DFT results

Hf$_{2}$AgIn in P4/mmm
functional: r2SCAN
cell volume V (Z = 1): 81.04 Å³

Nb$_{2}$RuCu in Fm$\bar{3}$m
functional: LDA
cell volume V (16 atoms): 240.7 Å³
volume per atom: 15.05 Å³

CdHgCl$_{2}$Br$_{2}$ in Pm
functional: PET-OMAD-S+D3(BJ) (machine-learned potential)
cell volume V: 153.7 Å³
number of formula units Z: 1
volume per atom: 25.61 Å³

Nb$_{2}$MoRu$_{4}$Cu in P4/mmm
functional: PBEsol
cell volume V (8 atoms): 115.5 Å³